Calculated properties

At the HSE06 level, Sr on the Ag site in CaAgSb (calcium silver antimonide) (Pnma) (remark: further charges may be stable) shows a (+/0) level relative to the valence band maximum of 0.40 eV and a (+/0) level's depth below the conduction band minimum of 0.02 eV.